{"formula": "Ge5SiC2", "sg": "R3m", "xc": "DFT (PBEsol)", "cell volume (hexagonal axes, 24 atoms) [Å³]": 399.2, "volume per atom [Å³]": 16.63}
{"formula": "monoclinic Sn4AgAuNi2", "sg": "C2/m", "xc": "DFT (PBEsol)", "volume of the unit cell (Z = 2) [Å³]": 308.0}
{"formula": "Pb2Se2VO8Cl", "sg": "P21", "xc": "PET-OMat-S (machine-learned potential)", "cell volume [Å³]": 464.6, "number of formula units Z": 2}
{"formula": "tetragonal ZnCdSSe", "sg": "P-4m2", "xc": "AM05", "volume of the conventional unit cell [Å³]": 193.5, "number of formula units Z": 2}
{"formula": "KYF4", "sg": "R-3m", "xc": "PET-MAD-S 1.6 (machine-learned potential)", "unit cell volume (hexagonal axes) [Å³]": 285.3, "number of formula units Z": 3, "volume per atom [Å³]": 15.85}
{"formula": "Zn2SiO4", "sg": "I-42d", "xc": "DFT (PBE)", "conventional cell volume [Å³]": 329.3, "number of atoms in the cell": 28}
{"formula": "trigonal Zn2SeTe", "sg": "P3m1", "xc": "Stillinger-Weber (force field)", "volume of the unit cell (4 atoms) [Å³]": 102.6}
{"formula": "tetragonal IrLaGe2Si", "sg": "I4mm", "xc": "r²SCAN+SOC", "unit cell volume [Å³]": 193.4, "number of formula units Z": 2, "volume per atom [Å³]": 19.34}